First-principles data

Calculations on Fe₉Ti₇O₂₄ (space group P1) with r2SCAN+U yield an E_hull of 9 meV per atom and a crystal density of 4.81 g/cm^3.